Computed values

Pb2SnNb3O9 (space group Cmmm), shear strain of +3.38% between the [100] and [001] directions / DFT (PBEsol) / density of states within about 0.4 eV of the Fermi energy: 0.355 states/eV per atom / total energy per atom referenced to zero strain: 0.846 meV/atom / shear stress τ: 0.660 GPa
YMnCrSi2 (space group I-4m2) / DFT (r2SCAN) / density of states within about 0.4 eV of the Fermi energy: 0.428 states/eV per atom / spin polarization P close to the Fermi level: 6.52 % / highest spin magnetic moment among all atomic sites: 3.479 μ_B
Ta7W5 (space group Cmmm), neutral Ta vacancy (next to 7 Ta and 7 W), 24-atom cell / hybrid DFT (HSE06) / density of states within about 0.4 eV of the Fermi energy: 0.720 states/eV per atom
CuP2VS6 (space group P2/c) / BEEF-vdW (remark: not the ground state) / density of states within about 0.4 eV of the Fermi energy: 0.548 states/eV per atom / spin polarization P close to the Fermi level: 40.43 % / highest spin magnetic moment among all atomic sites: 1.964 μ_B
Nb2Mn3Pt (space group R-3m) / HISS / density of states within about 0.4 eV of the Fermi energy: 0.564 states/eV per atom
Ti6RhCu (space group Fmmm) / HSEsol / density of states within about 0.4 eV of the Fermi energy: 0.647 states/eV per atom
Hf6RuGa2 (space group P-62m), neutral Hf_Ga, 27-atom supercell / DFT (r2SCAN) / density of states within about 0.4 eV of the Fermi energy: 0.887 states/eV per atom
V3CoIr2 (space group C2/m) / DFT (PBEsol) / density of states within about 0.4 eV of the Fermi energy: 1.129 states/eV per atom / Voigt–Reuss–Hill shear modulus: 109.6 GPa / Young's modulus (Voigt–Reuss–Hill average): 290.8 GPa / maximum phonon frequency at Γ (simulation cell): 262.9 cm^-1 / Hill-averaged Poisson ratio: 0.327 / polycrystalline longitudinal sound velocity: 5.747 km s⁻¹
CaZn4Al2 (space group I4/mmm), neutral N_i, 28-atom supercell / AM05 / density of states within about 0.4 eV of the Fermi energy: 0.337 states/eV per atom
In7Sn5 (space group Pmm2), Al_Sn (next to 6 In and 6 Sn), 20% Al doping / hybrid DFT (HSE06) (remark: doubtful) / density of states within about 0.4 eV of the Fermi energy: 0.405 states/eV per atom
Sr2Zn7Al (space group P-4m2), neutral Zn vacancy (site 4 of 5), 30-atom cell / DFT (PBEsol) (remark: doubtful: it relaxed to a cell whose proportions differ from the given one's by over 8%) / density of states within about 0.4 eV of the Fermi energy: 0.492 states/eV per atom
WMo3C4 (space group Pmn21), neutral Mo-on-W antisite, 32-atom cell / DFT (r2SCAN) / density of states within about 0.4 eV of the Fermi energy: 0.199 states/eV per atom
Ti5Si3 (space group I4/mcm), neutral B interstitial, 32-atom cell / HSE03 / density of states within about 0.4 eV of the Fermi energy: 0.768 states/eV per atom
Mo2CoCu (space group Pmm2) / r2SCAN+rVV10 / density of states within about 0.4 eV of the Fermi energy: 0.732 states/eV per atom
CaMgPb2P4 (space group Aem2) / DFT (PBEsol) / density of states within about 0.4 eV of the Fermi energy: 0.149 states/eV per atom / total energy with respect to the I-4-ordered phase: 18.37 meV/atom
Zr3InC (space group Cmcm) / r2SCAN+SOC / density of states within about 0.4 eV of the Fermi energy: 0.599 states/eV per atom
LaY3Ag2 (space group P4/mmm) / DFT (PBEsol) / density of states within about 0.4 eV of the Fermi energy: 1.107 states/eV per atom
ordered Sc2Hf0.5Ti0.5Ir3 (space group C2/m) / HSEsol / density of states within about 0.4 eV of the Fermi energy: 0.262 states/eV per atom
Co4AlB (space group I422) / DFT (r2SCAN) / density of states within about 0.4 eV of the Fermi energy: 0.767 states/eV per atom / spin polarization P close to the Fermi level: -70.94 % / highest spin magnetic moment among all atomic sites: 1.517 μ_B / mixing energy relative to Co2B and Co2Al in the I4/mcm structure: 116.8 meV/atom
Sr3Ta2TiO9 (space group P-3m1), neutral Ta vacancy, 30-atom cell / PBEsol+U / density of states within about 0.4 eV of the Fermi energy: 0.421 states/eV per atom
TiMo2NbS8 (space group Imm2) / rVV10 / density of states within about 0.4 eV of the Fermi energy: 0.282 states/eV per atom / spin polarization P close to the Fermi level: 19.46 % / highest spin magnetic moment among all atomic sites: 0.385 μ_B
Ti8C3P2N3 (space group P-3m1), As_P, 12.5% As doping / DFT (r2SCAN) / density of states within about 0.4 eV of the Fermi energy: 0.324 states/eV per atom
rock salt indium(III) arsenide (space group Fm-3m), Si_In, 25% Si doping / r2SCAN+D3(BJ) / density of states within about 0.4 eV of the Fermi energy: 0.388 states/eV per atom
Ba2Au3Sn4Bi (space group P-4m2), neutral Ba_i, 30-atom supercell / SG4 / density of states within about 0.4 eV of the Fermi energy: 0.413 states/eV per atom